Simulation summary

formula  symmetry  system  method  lowest q = 0 optical phonon frequency ν_opt (minus sign if imaginary) [cm⁻¹]  average ε∞  orientationally averaged refractive index in the long-wavelength limit  Δn (ne − no)
VBi₂SbO₈  I-4  at 5 GPa  GGA-PBEsol  59.00  6.758  2.600  -0.097